Simulation summary

r²SCAN predicts that Zr7Sc8N6 (space group R-3m, #166) has a cell volume V (hexagonal axes) of 1051 Å³, a number of formula units Z of 3 and a volume per atom of 16.69 Å³. SevenNet-l3i5 (machine-learned potential) predicts that Hf4Ni7Ge6 (space group Im-3m) has a volume of the conventional unit cell (Z = 2) of 480.4 Å³. HSE gives ZrTi3B2S2 (space group P3m1) a unit-cell volume of 110.8 Å³, a number of atoms in the cell of 8 and a volume per atom of 13.85 Å³. PET-OMAD-S (machine-learned potential) gives InAl3AsSb3 (space group Pm, #6) a unit cell volume of 230.0 Å³ and a number of formula units Z of 1. r²SCAN predicts that YRh2Ge2 (space group I4/mmm) has a unit cell volume of 173.9 Å³ and a number of atoms in the cell of 10. r²SCAN+rVV10 predicts that Ga2ZnGeN4 (space group Pmn21, #31) has a unit cell volume (16 atoms) of 180.5 Å³. GGA-PBE predicts that TaSi7C8 (space group R3m, #160) has a unit cell volume (hexagonal axes, 48 atoms) of 528.2 Å³. r²SCAN+rVV10 gives InCd2AgS4 (space group Cm, #8) a cell volume of 394.4 Å³ and a number of formula units Z of 2. PW91 predicts that PdAuInSb (space group P3m1, #156) has a unit cell volume (Z = 1) of 88.11 Å³. HSE gives Al2GaInSrBa (space group Imm2, #44) a conventional cell volume of 683.2 Å³, a number of atoms in the cell of 24 and a volume per atom of 28.47 Å³. SevenNet-l3i5+D3(BJ) (machine-learned potential) predicts that Sc3Ba3Ge2SbO14 (space group P321, #150) has a unit cell volume (23 atoms) of 362.9 Å³ and a volume per atom of 15.78 Å³. AM05 gives PdMg2O4 (space group Cmmm, #65) a unit cell volume of 153.8 Å³, a number of formula units Z of 2 and a volume per atom of 10.98 Å³. GGA-PBEsol predicts that Ti3Fe6Sn2C (space group P-3m1) has a conventional cell volume (12 atoms) of 146.0 Å³ and a volume per atom of 12.17 Å³. r²SCAN+rVV10 gives C2H8N4O3 (space group P21/c, #14) a unit cell volume (68 atoms) of 559.6 Å³. r²SCAN predicts that Fr2UTe3O12 (space group R-3m) has a unit cell volume (hexagonal axes) of 898.0 Å³, a number of formula units Z of 3 and a volume per atom of 16.63 Å³. PET-OMAD-S (machine-learned potential) gives TaYSrBaO6 (space group I-4, #82) a volume of the unit cell of 287.6 Å³, a number of formula units Z of 2 and a volume per atom of 14.38 Å³. r²SCAN predicts that Nb6AlBi (space group P4/mmm) has a volume of the conventional unit cell of 470.9 Å³ and a number of atoms in the cell of 24. r²SCAN predicts that AlPd4NiP (space group P4/mmm, #123) has a unit-cell volume (7 atoms) of 98.21 Å³. r²SCAN predicts that TcAlY7Si7O28 (space group P1, #1) has a volume of the conventional unit cell (44 atoms) of 553.1 Å³. HSE gives Sr2SnO4 (space group P42/ncm) a volume of the conventional unit cell (Z = 4) of 415.2 Å³ and a volume per atom of 14.83 Å³. r²SCAN predicts that Ti4Ta2C5 (space group C2/m) has a volume of the conventional unit cell (22 atoms) of 251.9 Å³. r²SCAN predicts that Li2UGeSe4 (space group P2/m) has a unit cell volume of 183.6 Å³ and a number of atoms in the cell of 8. r²SCAN predicts that Gd4C2NF (space group R3m) has a volume of the unit cell (hexagonal axes, Z = 3) of 420.2 Å³ and a volume per atom of 17.51 Å³. r²SCAN+rVV10 gives CsSeS (space group P21/c, #14) a cell volume V (Z = 4) of 411.6 Å³ and a volume per atom of 34.30 Å³.